We ran RPBE on Ba2In2Se5 [Pbca] and found that its unit-cell volume is 2467 Å³ and its number of atoms in the cell is 72.

We ran DFT-r2SCAN on YAl(BO3)2 [R-3] and found that its volume of the unit cell (hexagonal axes) is 292.2 Å³ and its number of formula units Z is 3.

When Li₃FeNi₂O₆ [C2/m] is calculated with PBE+U, the cell volume V (Z = 2) is 214.1 Å³.

We ran DFT-r2SCAN on α-quartz silica and found that its cell volume is 113.7 Å³ and its number of formula units Z is 3.